DFT results

When Pd6CuAg2 [Fmmm, #69] is calculated with r²SCAN, the mean Bader atomic volume of palladium is 15.6 Å³, the mean Bader atomic volume of copper is 11.8 Å³ and the mean Bader atomic volume of silver is 15.2 Å³.

When BaAgP [P213, #198] is calculated with r2SCAN+rVV10, the mean Bader atomic volume of barium is 28.2 Å³, the mean Bader atomic volume of silver is 24.6 Å³ and the mean Bader atomic volume of phosphorus is 26.7 Å³.

When Ca5ZnIn4 [P4/mmm, #123] is calculated with r²SCAN, the mean Bader atomic volume of calcium is 15.6 Å³, the mean Bader atomic volume of zinc is 34.6 Å³ and the mean Bader atomic volume of indium is 40.7 Å³.

When AuSe2O5 [C2/c, #15] is calculated with r2SCAN+rVV10, the mean Bader atomic volume of gold is 20.6 Å³, the mean Bader atomic volume of selenium is 14.3 Å³ and the mean Bader atomic volume of oxygen is 13.9 Å³.

We ran r²SCAN on LaZn2AlGe [P4/nmm] and found that its mean Bader atomic volume of lanthanum is 22.8 Å³, its mean Bader atomic volume of zinc is 19.0 Å³, its mean Bader atomic volume of aluminum is 14.3 Å³ and its mean Bader atomic volume of germanium is 22.9 Å³.

We ran r²SCAN on Y2Pd2Si3 [Cmcm, #63] and found that its mean Bader atomic volume of yttrium is 15.0 Å³, its mean Bader atomic volume of palladium is 19.2 Å³ and its mean Bader atomic volume of silicon is 19.3 Å³.

When K2Pd(IO3)6 [R-3, #148] is calculated with r²SCAN, the mean Bader atomic volume of potassium is 19.5 Å³, the mean Bader atomic volume of palladium is 10.9 Å³, the mean Bader atomic volume of iodine is 16.2 Å³ and the mean Bader atomic volume of oxygen is 14.9 Å³.

We ran r²SCAN on ZrPt2Cu [P4/mmm, #123] and found that its mean Bader atomic volume of zirconium is 11.9 Å³, its mean Bader atomic volume of platinum is 20.3 Å³ and its mean Bader atomic volume of copper is 11.7 Å³.

When La6Ni2Rh [P21/c, #14] is calculated with r²SCAN, the mean Bader atomic volume of lanthanum is 30.4 Å³, the mean Bader atomic volume of nickel is 28.1 Å³ and the mean Bader atomic volume of rhodium is 29.3 Å³.

When Cs2IrOCl5 [Cmcm, #63] is calculated with r2SCAN+rVV10, the mean Bader atomic volume of cesium is 35.3 Å³, the mean Bader atomic volume of iridium is 13.5 Å³, the mean Bader atomic volume of oxygen is 17.6 Å³ and the mean Bader atomic volume of chlorine is 28.9 Å³.

We ran r2SCAN+rVV10 on tellurium (Te) [R-3m, #166] and found that its mean Bader atomic volume of tellurium is 34.2 Å³.

When AgGa3 [Pm-3m, #221] is calculated with r²SCAN, the mean Bader atomic volume of silver is 18.8 Å³ and the mean Bader atomic volume of gallium is 17.3 Å³.